Calculated properties

Within r2SCAN with HSE06's shift, amorphous Te<sub>54</sub>Si<sub>24</sub>As<sub>22</sub> (remark: a learned potential made the glass; this method failed a lab check: Tauc gap, between like materials) is found to have a theoretical optical band gap (Tauc) of 0.980 eV.